When positive charge carriers (holes) in chalcopyrite CuAlS2 (#122) is calculated with PBEsol on HSE06 bands + SOC, the density of states mass of all valleys at 300 K is 1.2 m_e, the effective density of states at 300 K is 3.2 ×10¹⁹ per cm³, the modelled Seebeck coefficient at 1e18 per cm3 at 300 K is 480 μV/K, the modelled highest power factor at 300 K is 9.5 μW/(cm K²), the electronic permittivity is 5.60 and the static permittivity is 7.5.

We ran PBEsol on HSE06 bands + SOC on positive charge carriers (holes) in wurtzite CdS and found that its density of states mass of all valleys at 300 K is 1.4 m_e, its effective density of states at 300 K is 4.1 ×10¹⁹ per cm³, its modelled Seebeck coefficient at 1e18 per cm3 at 300 K is 530 μV/K, its modelled highest power factor at 300 K is 9.4 μW/(cm K²), its electronic permittivity is 5.30 and its static permittivity is 8.8.

We ran PBEsol on HSE06 bands + SOC on positive charge carriers (holes) in cubic BN (remark: The power factor isn't converged with the carriers' mesh of wavevectors) and found that its density of states mass of all valleys at 300 K is 1.8 m_e, its effective density of states at 300 K is 6.0 ×10¹⁹ per cm³, its modelled Seebeck coefficient at 1e18 per cm3 at 300 K is 560 μV/K, its modelled highest power factor at 300 K is 200 μW/(cm K²), its electronic permittivity is 4.20 and its static permittivity is 6.5.